Computed values

ordered Cs1.5Na0.5AgAs [Pm, monoclinic] by r2SCAN+rVV10 → electron mass (along b) 0.30 m_e, electron mass (at 14° from [10−1]) 0.51 m_e, electron mass (at 14° from [101]) 0.73 m_e
CdGeI4 [C2/m, monoclinic] by r2SCAN+rVV10 → electron mass (along c) 0.39 m_e, electron mass (along b) 0.57 m_e, electron mass (normal to the bc plane) 0.96 m_e
Tl3Zn2SnF9 [P-3m1] by r2SCAN meta-GGA → electron mass (in the ab plane) 1.1 m_e, electron mass (along c) 0.90 m_e
CuBa3Sb2O9 [Cmc2_1, orthorhombic] by r2SCAN meta-GGA → electron mass (along b) 0.27 m_e, electron mass (along a) 0.37 m_e, electron mass (along c) 0.51 m_e
Y4Si3S12 [R3c, rhombohedral] by r2SCAN meta-GGA → electron mass (in the ab plane) 5.7 m_e, electron mass (along c) 0.65 m_e
C5H9NO [P21/c] by r2SCAN+rVV10 → electron mass (at 3° from c) 2.3 m_e, electron mass (along b) 3.0 m_e, electron mass (at 3° from the normal to the bc plane) 3.6 m_e
MgNa2Cl4 [Pbam, orthorhombic] by r2SCAN meta-GGA → electron mass (along c) 0.39 m_e, electron mass (along a) 0.41 m_e, electron mass (along b) 0.42 m_e
YTeO3(NO3) [Cmce] by r2SCAN+rVV10 → electron mass (along c) 7.4 m_e, electron mass (along a) 12 m_e, electron mass (along b) 15 m_e
Mn2SrSb2 [P-3m1, trigonal] by r2SCAN+rVV10 → electron mass (in the ab plane) 0.66 m_e, electron mass (along c) 1.2 m_e
C30H30CoF6N6O2 [P-1, triclinic] by r2SCAN+rVV10 → electron mass (at 2° from b) 14 m_e
ScAgSrF6 [P-31c, trigonal] by r2SCAN meta-GGA → electron mass (in the ab plane) 0.64 m_e, electron mass (along c) 0.71 m_e
MoV4Se10 [R3m, rhombohedral] by r2SCAN+rVV10 → electron mass (in the ab plane) 0.86 m_e
C4H8N2O3 [P2_1, monoclinic] by r2SCAN+rVV10 → electron mass (at 17° from c) 1.8 m_e, electron mass (along b) 4.5 m_e, electron mass (at 17° from the normal to the bc plane) 5.9 m_e
TcInI6 [C2/m, monoclinic] by r2SCAN+rVV10 → electron mass (normal to the bc plane) 2.2 m_e, electron mass (along b) 2.4 m_e, electron mass (along c) 3.1 m_e
Sr3GeS4 [Pmm2, orthorhombic] by r2SCAN+rVV10 → electron mass (along c) 0.38 m_e, electron mass (along a) 0.60 m_e, electron mass (along b) 20 m_e
TiGaCsO4 [Cm, monoclinic] by r2SCAN meta-GGA → electron mass (at 15° from the normal to the ab plane) 16 m_e, electron mass (along b) 27 m_e, electron mass (at 15° from a) 34 m_e
Cs2SiH5F [I4mm, tetragonal] by r2SCAN meta-GGA → electron mass (in the ab plane) 0.55 m_e, electron mass (along c) 0.61 m_e
VCr2Li3O6 [C2/m, monoclinic] by r2SCAN+U → electron mass (along b) 12 m_e
ZnCuGe2O6 [C2/c, monoclinic] by r2SCAN meta-GGA → electron mass (at 24° from [101]) 4.9 m_e, electron mass (along b) 6.6 m_e, electron mass (at 11° from [10−1]) 14 m_e
Na2AgRhF8 [Cmmm] by r2SCAN meta-GGA → electron mass (along b) 31 m_e, electron mass (along a) 34 m_e
YLaGeCl2 [P3m1, trigonal] by r2SCAN+rVV10 → electron mass (in the ab plane) 0.30 m_e, electron mass (along c) 0.85 m_e
YPb2LiTe4 [P2/m, monoclinic] by r2SCAN+rVV10 → electron mass (along b) 0.24 m_e, electron mass (along [101]) 1.1 m_e, electron mass (along [10−1]) 14 m_e
RbLuBeF6 [P21/m] by r2SCAN meta-GGA → electron mass (at 2° from [101]) 0.55 m_e, electron mass (along b) 0.56 m_e, electron mass (at 5° from [10−1]) 0.60 m_e
LiH2SeI [Pmma] by r2SCAN+rVV10 → electron mass (along c) 0.23 m_e, electron mass (along b) 0.57 m_e, electron mass (along a) 2.0 m_e